Calculated properties

AlVO3 (P21/m) | r2SCAN+U shifted to the HSE06 gap | index of refraction at 589 nm almost perpendicular to the ab-plane 1.86 | refractive index at 589 nm in a direction 7° from the b axis 1.95 | principal refractive index at 589 nm (8° from a) 1.95
orthorhombic BaPtSi2 (Pmmn, no. 59) | r²SCAN | C11 156 GPa | C12 87.3 GPa | C13 24.8 GPa | C22 120 GPa | C23 38.6 GPa | C33 111 GPa
BaPrSn2S6 (Pmc21) | r²SCAN | Bader partial charge averaged over Ba sites 1.51 e | Bader partial charge averaged over Pr sites 1.98 e | Bader partial charge averaged over Sn sites 1.51 e | Bader partial charge averaged over S sites -1.09 e
tetragonal Co3La2P4Ru (P-4m2, no. 115) | r²SCAN (remark: metallic, and in good metals electrons carry most of the heat) | ratio of bulk modulus to shear modulus 1.69 | compressional wave velocity 6.15 km s⁻¹ | S-wave velocity V_S 3.53 km s⁻¹ | Debye velocity 3.92 km s⁻¹ | Debye temperature T_D 470 K | minimal lattice thermal conductivity (k_min) 1.2 W/mK
orthorhombic EuInPd (Pnma, no. 62) | r²SCAN | max. atomic-sphere spin moment m_s 6.79 μB | energy difference E_non-AM − E_AM between the most stable non-altermagnetic and altermagnetic orders -2.6 meV per magnetic atom
Be2Ge2As3P (C2), at 600 K | r²SCAN | third-order force as a percentage of the second-order force for classical thermal displacements 21 | percentage contribution of four-phonon processes to the scattering of heat-carrying phonons 12 | percentage contribution of tunneling to thermal conductivity 0.00
tetragonal Cs3F5OV (I4mm, no. 107) | r2SCAN+U | Curie-Weiss temperature θ_CW -0.23 K
tetragonal HfIr4TaZn2 (P4/mmm, no. 123) | MS-B86bl | cell volume per atom 15 Å³/atom
tetragonal As3Mg4NaO12 (I-42d, no. 122) | r2SCAN shifted to the HSE06 gap | refractive index n (λ → ∞) 1.70 | high-frequency dielectric constant 2.89 | refractive index at 589 nm 1.72 | long-wavelength birefringence 0.036 | double refraction for 589 nm light 0.038 | Abbe value 58
tetragonal AgBa2In4Sn3 (P-4m2, no. 115) | r²SCAN | density ρ 6.55 g cm⁻³
cubic AlCoNbNi (F-43m, no. 216) | PBEsol+SOC | total magnetic moment per atom 0.2 μB/atom
W3Al (Cmcm) | r²SCAN | mean Bader atomic volume of tungsten 18.3 Å³ | mean Bader atomic volume of aluminum 7.4 Å³
Y2ZrRhPt2Zn3 (Amm2) | r²SCAN | reflectivity at 450 nm 48 % | reflectivity at 550 nm 51 % | reflectivity at 633 nm 55 % | reflectivity at 650 nm 56 %
monoclinic Cu3Pd2Pt3 (C2/m, no. 12) | r²SCAN (remark: metallic, and in good metals electrons carry most of the heat) | ratio of bulk modulus to shear modulus 3.38 | compressional wave velocity 4.40 km s⁻¹ | S-wave velocity V_S 2.03 km s⁻¹ | Debye velocity 2.28 km s⁻¹ | Debye temperature T_D 282 K | minimal lattice thermal conductivity (k_min) 0.81 W/mK
monoclinic Bi2MnS4 (C2/m, no. 12), V_Bi^× defect (7-fold site), 28-atom supercell, elemental reference states | HSE (remark: not the ground state; doubtful: it includes the strain energy of another functional's geometry) | energy of formation 3.6 eV
tetragonal ordered CuIn0.5Ga0.5S2 (I-4, no. 82) | GGA-PBEsol | cell volume per atom 19 Å³/atom
monoclinic C8H6CdClN3O3S (P21, no. 4), electrons | HSE06+SOC (remark: The electrons are so heavy that they may hop rather than move in bands, which the calculation assumes) | thermoelectric power at 900 K and a carrier density of 1e+18 cm⁻³ -788 μV K⁻¹ | thermoelectric power at 900 K and a carrier density of 1e+19 cm⁻³ -589 μV K⁻¹ | thermoelectric power at 900 K and a carrier density of 1e+20 cm⁻³ -390 μV K⁻¹ | thermoelectric power at 900 K and a carrier density of 1e+21 cm⁻³ -183 μV K⁻¹
tetragonal Ir5Mo4Nb (P4/mmm, no. 123) | r²SCAN | cell volume per atom 15 Å³/atom
orthorhombic Au5Sc6 (Immm, no. 71) | r²SCAN | mean Bader atomic volume of scandium 11.9 Å³ | mean Bader atomic volume of gold 31.0 Å³
SrTa4O6 (P4/mmm) | r2SCAN, from the Fermi surface | ⟨ω_p⟩ 3.29 eV
tetragonal AlIr2Mn (P4/mmm, no. 123) | r²SCAN | shortest Ir–Al bond length 2.58 angstrom | shortest Ir–Mn bond length 2.65 angstrom
monoclinic Br6HMoTl (C2, no. 5) | r2SCAN+U+rVV10 | hole effective mass along [100] 2.5 m₀ | hole effective mass along the b axis 3.1 m₀ | effective hole mass along the ab-plane normal 36 m₀
LaFeSn3 (I4mm) | LDA (remark: doubtful: it includes the strain energy of another functional's geometry) | ΔE_f -0.4 eV/atom
Gd/4H-SiC(000-1) Schottky junction | r2SCAN with HSE06 band edges (remark: this method failed its lab check; 4f levels left out) | electron Schottky barrier 2.20 eV | hole Schottky barrier 0.94 eV